| Compound | Space group | Method | Electronic heat capacity coefficient [mJ/(mol K²)] |
|---|---|---|---|
| Ti3TaC2N2 | R-3m | PBEsol+DMFT | 7.424 |